DFT results

- YSeF (yttrium fluoroselenide) (P4/nmm): HSE06 calculated energy gap 1.9 eV
- SrScRuO6 (P312): r2SCAN unscreened Drude ħω_p 0.28 eV, lowest volume plasmon energy Ep 8.52 eV, total solar absorptance of an opaque surface 70 %, daylight transmittance of a 10 nm film 47 %, width of the energy range where the principal components of Re ε differ in sign 0.19 eV, mean imaginary part of the interband dielectric function from 800 to 2500 nm 2.6